Calculated properties

RuSbO4 in P21/c / r2SCAN / C$_{46}$ -54.6 GPa
AlS in C2/m / HSE06 / calculated E$_{g}$ 2.61 eV
InGaAs$_{2}$(100) [zincblende (110)] grown on AlGaAs$_{2}$(112) [zincblende (110)], fit 4 / r2SCAN+rVV10 with dielectric-dependent hybrid r2SCAN band edges (remark: not checked against measurements) / valence band step from AlGaAs$_{2}$ to InGaAs$_{2}$ 0.45 eV / conduction band step from AlGaAs$_{2}$ to InGaAs$_{2}$ -0.82 eV
Sr3LaAl3TaO12 in Amm2 / r2SCAN (remark: the magnetic order is undecided) / largest site-resolved magnetic moment 0.14 μB / saturation magnetic polarisation J$_{s}$ 0.05 T / magnitude of the spin polarization at the Fermi level 79 % / energy by which FM order is favored over the best competing order 2 meV per magnetic atom
MnNi$_{4}$Si in C2/m / r2SCAN / partial DOS of Mn 3d states at E$_{F}$ per eV and Mn atom 0.31 / partial DOS of Ni 3d states at E$_{F}$ per eV and Ni atom 0.49 / partial DOS of Si 3p states at E$_{F}$ per eV and Si atom 0.22
Ca$_{2}$La$_{2}$Ir in P2/m, substitutional Rh impurity at the Ir site ($\mathrm{Rh_{Ir}}$), substituted fraction x = 1/6 / v2-sregTM / density of states N(E) averaged over approximately E$_{F}$ ± 0.4 eV 0.973 states/eV per atom
thiospinel MgCr$_{2}$S$_{4}$ / r2SCAN / Curie temperature T$_{C}$ 100 K / magnetic transition temperature from mean-field theory (MFT) 192 K / paramagnetic Curie temperature θ$_{p}$ 192 K / width of the magnon spectrum 53 meV / spin stiffness D 30 meV Å² / exchange stiffness parameter 0.55 pJ/m
Cu$_{5}$RhBr$_{12}$ in C2/m / r2SCAN+U+rVV10 / Cu 3d electron count per atom (filled states) 9.6 / E$_{F}$-referenced center of mass of the occupied Cu 3d partial DOS -3.53 eV / Rh 4d electron count per atom (filled states) 7.8 / E$_{F}$-referenced center of mass of the occupied Rh 4d partial DOS -2.77 eV / Br 4p electron count per atom (filled states) 5.4 / E$_{F}$-referenced center of mass of the occupied Br 4p partial DOS -3.03 eV